{"formula": "Pd5Sn2", "sg": "P4/mmm", "xc": "optB86b-vdW", "formation enthalpy [eV/atom]": -0.48}
{"formula": "ordered Ti0.75Zr0.25", "sg": "Cmmm", "xc": "r²SCAN", "formation enthalpy [eV/atom]": 0.12}
{"formula": "NaIn7As6Te2", "sg": "P-4m2", "xc": "r²SCAN", "formation enthalpy [eV/atom]": -0.47}
{"formula": "Ba3HfZr2P6", "sg": "C2/m", "xc": "LDA", "remark": "doubtful: it includes the strain energy of another functional's geometry", "formation enthalpy [eV/atom]": -1.18}
{"formula": "Nb2Ru3Ge2", "sg": "R3m", "xc": "r²SCAN", "formation enthalpy [eV/atom]": -0.46}
{"formula": "NaKHgTe", "sg": "F-43m", "xc": "r²SCAN", "formation enthalpy [eV/atom]": -0.83}
{"formula": "In4GaSn5", "sg": "Cmmm", "xc": "r²SCAN", "formation enthalpy [eV/atom]": 0.14}
{"formula": "CaHoCuS3", "sg": "Cmcm", "xc": "r²SCAN", "formation enthalpy [eV/atom]": -1.91}